Computed values

Within SevenNet-0+D3(BJ) (machine-learned potential), monoclinic Ag1 Br1 Ca1 I2 (C2) is found to have a heat of formation of -1.38 eV atom⁻¹. Within r2SCAN meta-GGA, orthorhombic Ag3 B1 Se4 (Pmn21) is found to have a heat of formation of -0.07 eV atom⁻¹.